DFT results

r²SCAN predicts that PtCuAgAu (space group P4mm) has a formation energy of -0.09 eV/atom.